First-principles data

magnesium niobate (C2/m) by HSE12s+SOC (remark: doubtful: the cells may differ in a second way, such as a distortion that only some of them made, so their differences needn't come from the stated change) → volume of the unit cell 219.1 Å³, number of formula units Z 2
CdSrLi2As2 (P-3m1) by r²SCAN+rVV10 → unit cell volume 121.7 Å³, number of atoms in the cell 6, volume per atom 20.29 Å³
Mn2CaSi2N (I4/mmm) by MS-PBEl (remark: not the ground state) → conventional cell volume 178.3 Å³, number of atoms in the cell 12
LaY2Ag (P4mm) by r²SCAN → volume of the conventional unit cell (4 atoms) 120.5 Å³, volume per atom 30.13 Å³
PtSrSeO6 (P312) by BEEF-vdW → volume of the conventional unit cell (9 atoms) 125.4 Å³
Al2Ni2CoTi (Amm2) by MS2 → volume of the conventional unit cell 147.1 Å³, number of formula units Z 2, volume per atom 12.26 Å³
InCu5 (P-6m2) by HSE → volume of the unit cell (6 atoms) 84.94 Å³, volume per atom 14.16 Å³
Al2Ta8SiGe (P422) by r²SCAN-L → volume of the conventional unit cell 200.7 Å³, number of atoms in the cell 12
platinum (Fm-3m) by GGA-PBEsol → conventional cell volume (4 atoms) 60.17 Å³, volume per atom 15.04 Å³
Rh3CaAs2 (C2/m) by r²SCAN → unit cell volume (36 atoms) 605.5 Å³
In2Y3BN6 (P4mm) by PET-OMAD-S (machine-learned potential) → volume of the conventional unit cell (Z = 1) 155.5 Å³
InTl2Sb (P4/nmm) by r²SCAN → unit cell volume (Z = 2) 239.8 Å³
L12 Al3Li by DFT-LDA → cell volume V (4 atoms) 62.61 Å³
Au2In2CuSb (R3m) by HSE → unit cell volume (hexagonal axes, 18 atoms) 403.3 Å³, volume per atom 22.40 Å³
ordered GaAs0.6Sb0.4 (Imm2) by GGA-PBEsol → unit cell volume 498.0 Å³, number of atoms in the cell 20, volume per atom 24.90 Å³
Zr3Ga5 (Cmcm) by r²SCAN → volume of the unit cell (32 atoms) 568.0 Å³, volume per atom 17.75 Å³
Ge3Si5 (Amm2) by PET-MAD-S 1.6 (machine-learned potential) → unit cell volume 337.1 Å³, number of formula units Z 2
Sc2GaN3 (P-3m1) by SevenNet-l3i5 (machine-learned potential) → cell volume V (6 atoms) 65.66 Å³
In2Ca (Fd-3m) by r²SCAN → unit cell volume (24 atoms) 646.6 Å³
HgMg3Te4 (P-43m) by BLYP → volume of the conventional unit cell 294.6 Å³, number of formula units Z 1
rhenium triboride (R-3m) by PET-MAD-S 1.6 (machine-learned potential) → volume of the conventional unit cell (hexagonal axes, 24 atoms) 214.6 Å³
Cs2ZnPH (P21/m) by r²SCAN+rVV10 → unit cell volume (10 atoms) 292.7 Å³
In2Sr5 (Ibam) by r²SCAN → volume of the unit cell 1131 Å³, number of atoms in the cell 28
Al2Pt3Ce (P6/mmm) by r²SCAN → volume of the unit cell (6 atoms) 107.8 Å³, volume per atom 17.96 Å³
HgGe2O5 (C2/c) by r²SCAN → unit cell volume (Z = 4) 375.0 Å³
TiTa3C4 (Cmmm) by r²SCAN → cell volume 174.1 Å³, number of formula units Z 2
1T-zirconium diselenide by LAK → unit cell volume 82.95 Å³, number of formula units Z 1, volume per atom 27.65 Å³
TaHf7 (Im-3m) by GGA-PBEsol → unit cell volume 330.9 Å³, number of atoms in the cell 16
CrNbN2 (P-6m2) by GGA-PBE → unit cell volume 39.12 Å³, number of formula units Z 1
B1 yttrium nitride by vdW-DF-cx → volume of the unit cell (8 atoms) 115.4 Å³
SnCd3Te4 (Pm-3m) by GGA-PBEsol → conventional cell volume (8 atoms) 222.7 Å³
ReGe (P213) by r²SCAN → cell volume V 117.6 Å³, number of atoms in the cell 8